Calculations on trigonal CdPaTaO₆ [P3̄1c] with HSE yield a calculated direct gap Eg^dir of 4.86 eV, a calculated band gap with SOC of 4.74 eV and a calculated direct gap Eg,dir with spin-orbit coupling included of 4.74 eV. With r²SCAN, we obtain for hexagonal Na₂MgSn [P6₃/mmc] a calculated direct gap Eg^dir of 0.52 eV. Calculations on tetragonal Li₂TiN₂ [I4₁/acd] with HSE yield a calculated direct gap Eg^dir of 2.70 eV. With HSE, we obtain for rhombohedral SrCeP₂ [R3̄m] a calculated direct gap Eg^dir of 1.45 eV and a calculated band gap with SOC of 1.12 eV. With r²SCAN, we obtain for monoclinic Sr₈Cr₃N₈ [C2/m] a calculated direct gap Eg^dir of 0.20 eV. Calculations on trigonal CsTlTeF₆ [P3] with HSE yield a calculated direct gap Eg^dir of 5.78 eV, a calculated band gap with SOC of 5.24 eV and a calculated direct gap Eg,dir with spin-orbit coupling included of 5.38 eV. Calculations on monoclinic Na₂BiSbO₄ [C2] with HSE yield a calculated direct gap Eg^dir of 2.03 eV. With HSE, we obtain for Bi2S6O21 [P-1] a calculated direct gap Eg^dir of 6.06 eV, a calculated band gap with SOC of 4.85 eV and a calculated direct gap Eg,dir with spin-orbit coupling included of 4.89 eV. Calculations on CuAuAsP3 [P-1] with HSE yield a calculated direct gap Eg^dir of 0.91 eV. Calculations on δ-Er2S3 [P21/m] with rVV10 (remark: 4f levels left out) yield a calculated direct gap Eg^dir of 1.47 eV. In experiments on Er2S3 (P21/m), the band gap is 2.58 eV (monoclinic, single crystal). With HSE, we obtain for cubic Rb₂NaCeBr₆ [Fm3̄m] a calculated direct gap Eg^dir of 4.62 eV. Calculations on Cs2LiPdF6 [C2/m] with HSE yield a calculated direct gap Eg^dir of 2.56 eV. With r2SCAN+rVV10, we obtain for tetragonal CuAlTe₂ (copper aluminum telluride) [I4̄2d] a calculated direct gap Eg^dir of 1.70 eV. Experimentally, CuAlTe2 (I-42d) has a band gap of 2.06 eV (approximate). Calculations on C14H20N2O2S [P21] with HSE yield a calculated direct gap Eg^dir of 5.06 eV and a calculated band gap with SOC of 5.02 eV. Calculations on C8H13NO3S [P21] with HSE yield a calculated direct gap Eg^dir of 6.63 eV and a calculated band gap with SOC of 6.53 eV. Calculations on triclinic Mn₇F₁₈ [P1̄] with HSE yield a calculated direct gap Eg^dir of 0.74 eV. Calculations on body-centered cubic silver(I) phosphate (geometry optimized with r2SCAN) with HISS yield a calculated direct gap Eg^dir of 2.78 eV. With r2SCAN+U, we obtain for tetragonal Cu₅ZnO₈ [I4̄m2] a calculated direct gap Eg^dir of 0.97 eV. With HSE, we obtain for orthorhombic TlBaI₃ [Pnma] a calculated direct gap Eg^dir of 3.61 eV. Calculations on monoclinic RbLiSnSe₃ [P2₁/m] with HSE yield a calculated direct gap Eg^dir of 1.54 eV, a calculated band gap with SOC of 1.49 eV and a calculated direct gap Eg,dir with spin-orbit coupling included of 1.49 eV. Calculations on In2S3 [R-3c] with HSE yield a calculated direct gap Eg^dir of 1.62 eV and a calculated band gap with SOC of 1.39 eV. In experiments on In2S3 (β, I41/amd), the smallest direct gap is 2.03 eV (300 K, optical) and the band gap is 2.0 eV. With HSE, we obtain for cubic ordered Sr₀.₇₅Ca₀.₂₅O [Pm3̄m] a calculated direct gap Eg^dir of 4.86 eV. Calculations on Rb2PdAuO4 [Amm2] with HSE yield a calculated direct gap Eg^dir of 1.30 eV. Calculations on Pb2PuCl8 [C2/m] with HSE yield a calculated direct gap Eg^dir of 2.26 eV. Calculations on C2H7N4NaO2 [Pnma] with HSE yield a calculated direct gap Eg^dir of 6.36 eV and a calculated band gap with SOC of 6.36 eV. With HSE, we obtain for Tb(SO4)(OH) [P21/c] (remark: 4f levels left out) a calculated direct gap Eg^dir of 7.57 eV. Calculations on tetragonal Be₃Zr₂O₇ [P4̄2₁m] with HSE yield a calculated direct gap Eg^dir of 5.42 eV. With HSE, we obtain for trigonal Rb₃Mg₂SnCl₉ [P3̄m1] a calculated direct gap Eg^dir of 4.46 eV, a calculated band gap with SOC of 3.96 eV and a calculated direct gap Eg,dir with spin-orbit coupling included of 4.40 eV. Calculations on AgPuS2 [P21/m] with HSE yield a calculated direct gap Eg^dir of 2.60 eV. With HSE, we obtain for rhombohedral Sr₂MnPdO₆ [R3̄m] a calculated direct gap Eg^dir of 2.03 eV. With r²SCAN, we obtain for orthorhombic Ca₂Ru₂O₇ [Ima2] a calculated direct gap Eg^dir of 0.50 eV. With HSE, we obtain for monoclinic TlAcW₂O₈ [C2/c] a calculated direct gap Eg^dir of 5.02 eV, a calculated band gap with SOC of 4.81 eV and a calculated direct gap Eg,dir with spin-orbit coupling included of 4.87 eV.